Task: estimate the self-consistent phonons (a learned potential corrected by r2SCAN, on DFT's structure as the potential relaxed it when warm) result for Ag2Ga2SeS3 in C2.
Answer: dynamical stabilization temperature (SCPH, r2SCAN-corrected potential) 0.0 K, anharmonicity score at 300 K for classical nuclei from SCPH with an r²SCAN-corrected ML potential 0.27, SCPH static frequency of the lowest cell-doubling phonon at 300 K with an r2SCAN-corrected MLIP 29 cm^-1, static frequency of the lowest Γ-point optical phonon at 300 K from SCPH with an r2SCAN-corrected potential 26 cm^-1, lowest optical ω_static(Γ), if polar (SCPH, 300 K, r2SCAN-corrected MLP) 26 cm^-1 and static frequency of the softest supercell mode at 300 K from SCPH with an r2SCAN-corrected MLIP 23 cm^-1